Mg2Hf2CuAgZn2 in P-4m2 by PBEsol -> unit cell volume 134.2 Å³, number of formula units Z 1
Y$_3$Te$_2$ (yttrium telluride) in #62 by r2SCAN -> unit cell volume 573.8 Å³, number of atoms in the cell 20
Pt$_2$AlGe (platinum aluminum germanide) in #14 by PBEsol -> unit cell volume (16 atoms) 252.5 Å³, volume per atom 15.78 Å³
LiPbIrF$_6$ (lithium lead iridium fluoride) in #149 by r2SCAN -> unit cell volume 129.2 Å³, number of atoms in the cell 9
Ir$_4$Cu$_3$ intermetallic in #146 by HSE06 -> unit cell volume (hexagonal axes, Z = 3) 277.5 Å³
Ti$_2$Rh$_4$Zn$_3$ intermetallic in #164 by r2SCAN -> unit cell volume (Z = 1) 125.2 Å³
Sr5CaAg4Zn2 in C2/m by HSE06 -> unit cell volume 723.7 Å³, number of formula units Z 2
HfSHBr in #160 by HSE06+D3 -> unit cell volume (hexagonal axes) 212.4 Å³, number of formula units Z 3, volume per atom 17.70 Å³
beta-CdTeO3 in Pnma by BLYP -> unit cell volume 1354 Å³, number of atoms in the cell 80
Au$_6$In$_2$Sn intermetallic in #12 by HSE06 -> unit cell volume 357.2 Å³, number of atoms in the cell 18
Sc$_2$InYN$_4$ (scandium indium yttrium nitride) in #160 by r2SCAN -> unit cell volume (hexagonal axes) 299.8 Å³, number of atoms in the cell 24, volume per atom 12.49 Å³
Sc$_2$OsPb intermetallic in #123 by r2SCAN+rVV10 -> unit cell volume (Z = 1) 81.76 Å³